We ran r²SCAN+rVV10 with HSE06 band edges on Pm_Cd in AlCdSbS (R3m, #160) (in the growth that favours it most) and found that its energy of formation for net charge +1 with the electron chemical potential at the VBM is 0.79 eV, its energy of formation for net charge 0 with the electron chemical potential at the VBM is 1.82 eV and its energy of formation for net charge -1 with the electron chemical potential at the VBM is 3.65 eV.
When Ba2Np3S8 (C2/m) is calculated with r²SCAN+rVV10, the valence-band effective DOS at 300 K is 4.9e+20 cm⁻³, the VB1–VB2 splitting in the spin channel of the VBM is 0.00 eV and the magnitude of the VBM offset between spin channels is 0.77 eV.